ordered K1.25Na0.75PtAs2 (Pmm2, No. 25) | DFT-HSE06 | calculated minimum direct band gap: 0.53 eV
tritin tetroxide (P21/c, No. 14) | DFT-HSE06 | calculated minimum direct band gap: 2.76 eV
TlLuS2 (thallium lutetium sulfide) (R-3m, No. 166) | DFT-HSE06 | calculated minimum direct band gap: 3.22 eV
CsAs4O6Br (P6/mmm) | DFT-HSE06 | calculated minimum direct band gap: 4.48 eV
Li2FeTcO6 (R-3) | r2SCAN+U | calculated minimum direct band gap: 1.15 eV
LiLu5S8 (lithium lutetium sulfide) (C2/m, No. 12) | DFT-HSE06 | calculated minimum direct band gap: 2.23 eV
ordered Sc0.5Al0.5N (R-3m, No. 166) | r2SCANh | calculated minimum direct band gap: 3.78 eV | density: 4.25 g/cc | E_compound − E_competing phases: 181 meV per atom
SnS2 (P-3c1) | DFT-HSE06 | calculated minimum direct band gap: 2.42 eV [experimental value: SnS2 (CdI2 type, P-3m1): smallest direct gap = 2.88 eV (single crystal, forbidden direct transitions, optical absorption)]
Cs2SiOS2 (C2/m, No. 12) | DFT-HSE06 | calculated minimum direct band gap: 4.55 eV
BaB2O3F2 (P31m, No. 157) | DFT-HSE06 | calculated minimum direct band gap: 9.02 eV
cesium dichloroiodide (R-3m, No. 166) | DFT-HSE06 | calculated minimum direct band gap: 3.58 eV | calculated band gap with SOC: 3.17 eV
ordered BSe0.5S0.5 (R-3m, No. 166) | DFT-HSE06 | calculated minimum direct band gap: 3.83 eV
Rb-Au-Sn compound Rb3AuSn4 (Pmmn, No. 59) | DFT-HSE06 | calculated minimum direct band gap: 1.14 eV | calculated band gap with SOC: 0.90 eV
Ba4LaSbTe4 (I4/mmm, No. 139) | DFT-HSE06 | calculated minimum direct band gap: 0.71 eV
Na2SnTaN3 (sodium tin tantalum nitride) (P63mc, No. 186) | DFT-r2SCAN | calculated minimum direct band gap: 1.77 eV
Mn2VF6 (P42/mnm) | DFT-PBE | calculated minimum direct band gap: 0.71 eV
FeSnF7 (iron tin fluoride) (Cmc21, No. 36) | DFT-PBE | calculated minimum direct band gap: 1.85 eV
KCuS (potassium copper sulfide) (Pnma, No. 62) | DFT-HSE06 | calculated minimum direct band gap: 2.98 eV
TlSr2FeO5 (P4/mmm) | DFT-HSE06 | calculated minimum direct band gap: 1.04 eV
Mg2ZnBN3 (R3m) | DFT-HSE06 | calculated minimum direct band gap: 2.13 eV
LiEuO2 (lithium europium oxide) (P21/c, No. 14) | DFT-r2SCAN | calculated minimum direct band gap: 0.17 eV
sulvanite-type copper niobium sulfide | r2SCANh | calculated minimum direct band gap: 2.96 eV | density: 4.11 g/cc | E_compound − E_competing phases: -78 meV per atom
Mg2Zn2Ta2O9 (magnesium zinc tantalum oxide) (P-3c1, No. 165) | DFT-HSE06 | calculated minimum direct band gap: 4.98 eV
Heusler Ru2TiSn (Fm-3m, No. 225) | DFT-r2SCAN | calculated minimum direct band gap: 0.23 eV